When KNa4Ag3F12 (Im-3) is calculated with r2SCAN meta-GGA, the shear modulus is 17.9 GPa, the Young's modulus is 47.3 GPa, the Poisson ratio is 0.32, the density is 4.06 g/cm³, the hydrostatic bulk modulus is 44.4 GPa and the universal anisotropy index is 0.00. When chalcopyrite copper gallium selenide (I4̄2d, No. 122) is calculated with r2SCAN meta-GGA, the specific heat at 300 K is 0.328 J/(g K). When InPt on amorphous HfSiO4 is calculated with r2SCAN with HSE06 band edges (remark: a learned potential made the glass; doubtful), the hole barrier is 4.476 eV. We ran r2SCAN meta-GGA on Zr₂MnCoIr₂Al₂ (P4̄m2, No. 115) and found that its quadrupole coupling size (Mn) is 5.77 MHz, its highest NQR line (Mn) is 1.73 MHz, its field gradient Vzz (Co) is -0.42 ×10²¹ V/m², its field gradient's asymmetry (Co) is 0.00, its quadrupole coupling size (Co) is 4.26 MHz and its highest NQR line (Co) is 0.912 MHz. When 1T-silicon ditelluride is calculated with r2SCAN+rVV10, the states at the Fermi level per eV per atom of its element (Si 3p) is 0.043, the states at the Fermi level per eV per atom of its element (Te 5s) is 0.005 and the states at the Fermi level per eV per atom of its element (Te 5p) is 0.62. When Co₃Rh₂Ga₈ (Cmmm, No. 65) is calculated with r2SCAN meta-GGA, the permittivity at 633 nm (ε1) is -5.1 and the permittivity at 633 nm (ε2) is 15. When a H interstitial defect (Hᵢ) in CuBSe₂ (Pna2₁, No. 33) is calculated with r2SCAN with HSE06 band edges, the transition level above valence band (+1/-1) is 0.46 eV and the transition level below conduction band (+1/-1) is 2.14 eV. We ran PBEsol, with HSE06's band energies on AgCdInS₃ (Cm, No. 8) and found that its momentum relaxation time of holes is 13 fs, its hole mobility from full matrix elements, along the best axis is 72 cm²/(V s), its size of the Seebeck coefficient with 10¹⁸ holes per cm³, by that model is 550 μV/K, its holes' density-of-states mass on HSE06's bands is 2.59 mₑ and its weighted hole mobility, the mobility times the density-of-states mass to the power 3/2 is 120 cm²/(V s). When a film of tetragonal Hf₃Te₂(001) on tetragonal Ta₂Si(211) is calculated with r2SCAN+rVV10, the work of separation is 0.96 J/m², the shortest distance across is 2.65 Å and the contact potential is -0.41 eV. We ran r2SCAN meta-GGA on the (010) surface of TiNb2O7 (Cm) (ending in TiNb2O7 over TiNb2O7, from the bulk band edges) and found that its surface electron affinity is 5.06 eV. When GaAs0.1875Sb0.8125/In0.75Al0.25As on InP(110) is calculated with HSE06 + SOC, the electron barrier from the first layer into the second is -0.465 eV, the hole barrier from the first layer into the second is 0.740 eV, the computed first layer's gap is 0.625 eV and the computed second layer's gap is 0.900 eV. When PdNi₂Ge₄ (R3̄m, No. 166) is calculated with PET-OMat-S (machine-learned potential), the lowest optical phonon at the zone centre (negative if imaginary) is 86.61 cm⁻¹. We ran DFT (PBEsol) on Co4P4SeS3 (R3) and found that its static dielectric constant is 27.7. We ran r2SCAN meta-GGA on Hf10VSb5 (I422) and found that its states at the Fermi level is 0.66 per eV per atom. We ran r2SCAN meta-GGA on FeAsSe (P21/c) (at 300 K) and found that its frequency below which heat is carried in 100 nm grains (50%) is 119 cm-1 and its frequency below which heat is carried in 100 nm grains (90%) is 210 cm-1. When ordered CaSe₀.₅S₀.₅ (R3̄m, No. 166) (300 K) is calculated with r2SCAN meta-GGA, the frequency below which heat is carried in 100 nm grains (50%) is 104 cm-1 and the frequency below which heat is carried in 100 nm grains (90%) is 192 cm-1.